{"compound": "BaMn2Bi2", "space_group": "I4/mmm", "method": "GGA-PBEsol", "volume of the conventional unit cell (Z = 2) [Å³]": 272.6}
{"compound": "trigonal GeSi3O8", "space_group": "P3m1, no. 156", "method": "GGA-PBE", "volume of the conventional unit cell [Å³]": 218.7, "number of formula units Z": 1, "volume per atom [Å³]": 18.23}
{"compound": "ZrGaZn2", "space_group": "I4/mmm", "method": "r2SCAN meta-GGA", "volume of the conventional unit cell (Z = 2) [Å³]": 135.3, "volume per atom [Å³]": 16.91}
{"compound": "Sc2SnSe6", "space_group": "P-31m", "method": "r2SCAN+rVV10", "volume of the conventional unit cell (Z = 1) [Å³]": 223.5, "volume per atom [Å³]": 24.83}
{"compound": "wurtzite BeTe", "space_group": "P63mc, no. 186", "method": "GGA-PBE", "volume of the conventional unit cell [Å³]": 91.03, "number of atoms in the cell": 4}
{"compound": "trigonal PbMgTeO6", "space_group": "P321, no. 150", "method": "r2SCAN meta-GGA", "volume of the conventional unit cell (27 atoms) [Å³]": 329.1}
{"compound": "rhombohedral Na2ICl", "space_group": "R-3m, no. 166", "method": "r2SCAN+rVV10", "volume of the conventional unit cell (hexagonal axes) [Å³]": 323.9, "number of formula units Z": 3, "volume per atom [Å³]": 26.99}
{"compound": "B2 MgSc", "space_group": "Pm-3m, no. 221", "method": "r2SCAN meta-GGA", "volume of the conventional unit cell (2 atoms) [Å³]": 46.55, "volume per atom [Å³]": 23.27}
{"compound": "TlNiO3", "space_group": "Pnma", "method": "PET-OMat-S (machine-learned potential)", "volume of the conventional unit cell (20 atoms) [Å³]": 225.6, "volume per atom [Å³]": 11.28}
{"compound": "tetragonal RuFe2Pd", "space_group": "P4/mmm, no. 123", "method": "MACE-MPA-0 (machine-learned potential)", "remark": "not the ground state", "volume of the conventional unit cell [Å³]": 54.72, "number of atoms in the cell": 4}
{"compound": "cubic Ni2AgCu", "space_group": "Fm-3m, no. 225", "method": "GGA-PBEsol", "volume of the conventional unit cell [Å³]": 195.6, "number of atoms in the cell": 16}
{"compound": "cubic SnGe", "space_group": "F-43m, no. 216", "method": "DFT-LDA", "volume of the conventional unit cell (8 atoms) [Å³]": 222.3, "volume per atom [Å³]": 27.78}
{"compound": "orthorhombic Sc2GeSe", "space_group": "Cmcm, no. 63", "method": "PET-MAD-S 1.6 (machine-learned potential)", "volume of the conventional unit cell (16 atoms) [Å³]": 315.9}
{"compound": "Mg3TiCo2Rh2", "space_group": "P-4m2", "method": "r2SCAN meta-GGA", "volume of the conventional unit cell [Å³]": 111.0, "number of formula units Z": 1}
{"compound": "CoNiAu2Sn8", "space_group": "Fmmm", "method": "GGA-PBEsol", "volume of the conventional unit cell (48 atoms) [Å³]": 1060, "volume per atom [Å³]": 22.08}
{"compound": "rhombohedral InBNSb", "space_group": "R3m, no. 160", "method": "PBE+D3(BJ)", "volume of the conventional unit cell (hexagonal axes) [Å³]": 207.3, "number of atoms in the cell": 12}